First-principles data

1. Ag2CdS3SeSn (Cm, #8), Sn vacancy, growth conditions giving the lowest defect formation energy: r2SCAN+rVV10 with HSE06 band edges formation energy with Fermi level in mid gap 2.65 eV